According to PBEsol on HSE06 bands, hole carriers in rutile germanium dioxide has a 300 K charge-carrier drift mobility parallel to the a-axis of 39 cm²/Vs and a carrier drift mobility in the c direction at 300 K of 35 cm²/Vs.